Simulation summary

Q: What does DFT (r2SCAN) give for orthorhombic ZrNiRuZn (Pmmm)?
A: The stiffness coefficient c44 is 107 GPa, the stiffness coefficient c55 is 97.2 GPa and the stiffness coefficient c66 is 79.2 GPa.

Task: estimate the DFT (r2SCAN) result for orthorhombic Na2NHSO3 (Pccn).
Answer: stiffness coefficient c11 58.6 GPa, stiffness coefficient c12 22.5 GPa, stiffness coefficient c13 18.3 GPa, stiffness coefficient c22 50.3 GPa, stiffness coefficient c23 4.0 GPa and stiffness coefficient c33 54.2 GPa

Task: estimate the DFT (r2SCAN) result for LiPuO2(AsO4) (P-1).
Answer: stiffness coefficient c45 -8.2 GPa, stiffness coefficient c46 -2.4 GPa and stiffness coefficient c56 -1.3 GPa

Q: What does r²SCAN+rVV10 give for monoclinic La3NTeSe (P21/m)?
A: The stiffness coefficient c44 is 23.5 GPa, the stiffness coefficient c55 is 17.2 GPa, the stiffness coefficient c66 is 54.0 GPa, the stiffness coefficient c15 is -1.4 GPa, the stiffness coefficient c25 is -3.1 GPa and the stiffness coefficient c35 is -0.8 GPa.